Simulation summary

Compound	Space group	Theory	Result
PdAu7	Fm-3m	r2SCAN meta-GGA	conventional cell volume 549.4 Å³; number of formula units Z 4
SbI3	P63	r2SCAN+D3(BJ)	volume of the unit cell (8 atoms) 348.3 Å³
CuSnBiTe	R3m	r2SCAN meta-GGA	volume of the unit cell (hexagonal axes) 377.1 Å³; number of formula units Z 3; volume per atom 31.42 Å³
Y4Bi3Te	R-3m	r2SCAN+rVV10	unit cell volume (hexagonal axes) 736.8 Å³; number of atoms in the cell 24; volume per atom 30.70 Å³